crystal, space group, functional, result
rhombohedral NaLiNb2O6, R3, DFT (LDA), volume of the unit cell (hexagonal axes) 328.2 Å³; number of formula units Z 3
orthorhombic WTi3C4, Pmm2, r²SCAN+SOC, unit cell volume 85.63 Å³; number of atoms in the cell 8
tetragonal Mg5Pd4Pt2Hg, P4mm, DFT (r2SCAN), unit cell volume 190.9 Å³; number of atoms in the cell 12
hcp Pt, -, PW91, cell volume V (2 atoms) 31.64 Å³
ScGeTe3, P-31m, PET-OMat-S+D3(BJ) (machine-learned potential), volume of the unit cell 294.4 Å³; number of formula units Z 2
Ni3GeO4, Cm, rev-vdW-DF2, cell volume V 157.3 Å³; number of formula units Z 2
tetragonal InSc, P4/mmm, DFT (r2SCAN), conventional cell volume (2 atoms) 44.69 Å³
hexagonal MoRu3, P63/mmc, DFT (PBE), conventional cell volume (Z = 2) 113.8 Å³
orthorhombic AuCuSn2, Imm2, DFT (PBE), cell volume (Z = 4) 352.7 Å³
rhombohedral CoNi4Si10, R-3m, DFT (PBEsol), "unit cell volume (hexagonal axes, Z = 3) 578.5 Å³; volume per atom 12.86 Å³"
rhombohedral NiCu, R-3m, PET-OMat-S (machine-learned potential), "unit cell volume (hexagonal axes, 12 atoms) 134.5 Å³; volume per atom 11.21 Å³"
tetragonal Hg2SnSiAs4, I-42m, DFT (r2SCAN), unit cell volume 420.3 Å³; number of formula units Z 2; volume per atom 26.27 Å³
zinc-blende MgSe, -, SCAN, unit-cell volume (Z = 4) 209.6 Å³
rhombohedral Rb3Ag3As2, R-3m, DFT (r2SCAN), "volume of the unit cell (hexagonal axes, 24 atoms) 722.4 Å³; volume per atom 30.10 Å³"
orthorhombic ZrAlB, Cmcm, DFT (r2SCAN), cell volume V (Z = 4) 173.6 Å³
rhombohedral CdCN2, R-3m, r²SCAN+D3(BJ)-ATM, "unit cell volume (hexagonal axes, Z = 3) 157.2 Å³"
orthorhombic ZrHf2NbSi4, Pmmm, MACE-MPA-0 (machine-learned potential), unit-cell volume 139.2 Å³; number of formula units Z 1
buetschliite (K2CaC2O6), -, PBEsol+D3, unit cell volume (hexagonal axes) 439.6 Å³; number of formula units Z 3
tetragonal Ru2CoAl2, I4/mmm, PET-OMat-S (machine-learned potential), unit-cell volume (10 atoms) 134.7 Å³
rhombohedral RbLiTa2O6, R32, DFT (PBE), volume of the unit cell (hexagonal axes) 381.6 Å³; number of formula units Z 3
tetragonal Ni2WCu, P4/mmm, vdW-DF-C09, conventional cell volume 48.04 Å³; number of formula units Z 1
cubic Ti2MoAl, Fm-3m, DFT (PBEsol), unit cell volume 248.2 Å³; number of atoms in the cell 16
rhombohedral ZnGa10O16, R3m, DFT (r2SCAN), "volume of the conventional unit cell (hexagonal axes, Z = 3) 844.8 Å³; volume per atom 10.43 Å³"
trigonal SnPbSi, P3m1, DFT (PBE), unit cell volume (12 atoms) 393.4 Å³; volume per atom 32.79 Å³